DFT results

crystal & space group & case & theory & remark & result \\
\hline
cubic Mn3Ga & Fm-3m & (111)-plane biaxial strain: +3%, cell clamped out of plane & PBEsol+DMFT & - & largest long-lived d-shell local moment in the paramagnetic state 2.610 Bohr magnetons; largest instantaneous d-shell moment m_inst 3.032 Bohr magnetons \\
TaNbMoMn & P4mm & - & PBEsol+DMFT & - & largest long-lived d-shell local moment in the paramagnetic state 0.268 Bohr magnetons; largest instantaneous d-shell moment m_inst 1.917 Bohr magnetons \\
MgMnSe2O8 & I-4m2 & - & PBEsol+DMFT & - & largest long-lived d-shell local moment in the paramagnetic state 4.846 Bohr magnetons; largest instantaneous d-shell moment m_inst 4.861 Bohr magnetons \\
Y3Mn3Zn2N2 & R-3m & - & PBEsol+DMFT & - & largest long-lived d-shell local moment in the paramagnetic state 3.576 Bohr magnetons; largest instantaneous d-shell moment m_inst 3.729 Bohr magnetons \\
ZnV2Se4 & C2/m & - & PBEsol+DMFT & - & largest long-lived d-shell local moment in the paramagnetic state 0.899 Bohr magnetons; largest instantaneous d-shell moment m_inst 2.037 Bohr magnetons; quasiparticle mass renormalization 1.991 \\
L21 MnPd2In & - & - & PBEsol+DMFT & - & largest long-lived d-shell local moment in the paramagnetic state 4.023 Bohr magnetons; largest instantaneous d-shell moment m_inst 4.100 Bohr magnetons \\
FeAlSi2 & Cmcm & - & PBEsol+DMFT & - & largest long-lived d-shell local moment in the paramagnetic state 0.085 Bohr magnetons; largest instantaneous d-shell moment m_inst 1.571 Bohr magnetons; quasiparticle mass renormalization 1.162 \\
Zr2TiCrS8 & P-3m1 & on the lattice of Zr2TiTaS8 & PBEsol+DMFT & - & largest long-lived d-shell local moment in the paramagnetic state 2.705 Bohr magnetons; largest instantaneous d-shell moment m_inst 3.049 Bohr magnetons \\
VSn2Se6 & C2/m & +3% uniaxial strain along [010] & PBEsol+DMFT & - & largest long-lived d-shell local moment in the paramagnetic state 1.378 Bohr magnetons; largest instantaneous d-shell moment m_inst 2.110 Bohr magnetons; quasiparticle mass renormalization 2.224 \\
Ti2TaVN2 & P4mm & under biaxial strain of -1% in the (100) plane & PBEsol+DMFT & - & largest long-lived d-shell local moment in the paramagnetic state 0.214 Bohr magnetons; largest instantaneous d-shell moment m_inst 1.824 Bohr magnetons; quasiparticle mass renormalization 1.206 \\
Mn2Co3Tl & Cmmm & keeping the Mn2Co3Al lattice & PBEsol+DMFT & - & largest long-lived d-shell local moment in the paramagnetic state 3.175 Bohr magnetons; largest instantaneous d-shell moment m_inst 3.411 Bohr magnetons \\
TiGe & P63/mmc & - & PBEsol+DMFT & - & largest long-lived d-shell local moment in the paramagnetic state 0.072 Bohr magnetons; largest instantaneous d-shell moment m_inst 1.626 Bohr magnetons; quasiparticle mass renormalization 1.174 \\
FeCo5Al2 & I4/mmm & - & PBEsol+DMFT & - & largest long-lived d-shell local moment in the paramagnetic state 2.461 Bohr magnetons; largest instantaneous d-shell moment m_inst 2.712 Bohr magnetons \\
Rb2NaCuF6 & Fm-3m & - & PBEsol+DMFT & - & largest long-lived d-shell local moment in the paramagnetic state 1.801 Bohr magnetons; largest instantaneous d-shell moment m_inst 1.847 Bohr magnetons \\
Nb5CrCN5 & Pm & bismuth substitutional on niobium (site 5 of 5), 1 in every 10 substituted & PBEsol+DMFT & not the ground state & largest long-lived d-shell local moment in the paramagnetic state 3.318 Bohr magnetons; largest instantaneous d-shell moment m_inst 3.536 Bohr magnetons \\
NbS2 & R-3m & at 1.5 GPa & PBEsol+DMFT & - & largest long-lived d-shell local moment in the paramagnetic state 0.158 Bohr magnetons; largest instantaneous d-shell moment m_inst 1.674 Bohr magnetons; quasiparticle mass renormalization 1.108 \\
cobalt monosilicide & Pnma & - & PBEsol+DMFT & - & largest long-lived d-shell local moment in the paramagnetic state 0.177 Bohr magnetons; largest instantaneous d-shell moment m_inst 1.336 Bohr magnetons; quasiparticle mass renormalization 1.424 \\
MoClI3 & P63mc & - & PBEsol+DMFT & - & largest long-lived d-shell local moment in the paramagnetic state 1.813 Bohr magnetons; largest instantaneous d-shell moment m_inst 2.289 Bohr magnetons \\
VMo2CrN4 & P3m1 & - & PBEsol+DMFT & - & largest long-lived d-shell local moment in the paramagnetic state 0.713 Bohr magnetons; largest instantaneous d-shell moment m_inst 2.020 Bohr magnetons; quasiparticle mass renormalization 1.498 \\